Calculated properties

## Sr2PdAgP2 (P-6m2)
r2SCAN results
width of hyperbolic range: 0.59 eV
mean interband ε2 from 800 to 2500 nm: 7.4

## intermetallic Y3ZnAl (Cmcm)
r2SCAN results
shear modulus: 38.1 GPa
Young's modulus: 93.8 GPa
Poisson ratio: 0.23
density: 4.70 g/cm³
hydrostatic bulk modulus: 57.9 GPa
universal anisotropy index: 1.1

## LaMnAuGe2 (I-4m2)
r2SCAN results
states at the Fermi level: 0.36 per eV per atom

## RbAgCeBr6 (rubidium silver cerium bromide) (P-31c)
r²SCAN+rVV10 shifted to the HSE06 gap results
refractive index at long wavelengths: 1.93
electronic permittivity: 3.74
refractive index at 589 nm: 2.27
birefringence at long wavelengths: 0.116
birefringence at 589 nm: 0.434
onset of direct absorption at 1 per μm: 1.95 eV

## NaTlSeTe (I212121), using the NaInSeTe cell parameters
MN12-SX results
calculated smallest direct gap: 1.442 eV

## intermetallic Ba5Ag (P4/mmm)
r2SCAN results
cohesive energy: 2.25 eV/atom
density: 4.01 g/cm³

## BeZnSn2As4 (beryllium zinc tin arsenide) (I-4)
r2SCAN results
strongest Raman line: 181 cm-1
strongest Raman line percent of area: 21
strongest Raman line efficiency: 12000 ×10⁻⁹ per cm per sr
total Raman efficiency: 56000 ×10⁻⁹ per cm per sr
mean electronic permittivity: 12.39

## RbCrP2O7 (P21/c)
r²SCAN+U results
hole mass (along b): 6.4 m_e
hole mass (at 3° from a): 10 m_e
hole mass (at 3° from the normal to the ab plane): 12 m_e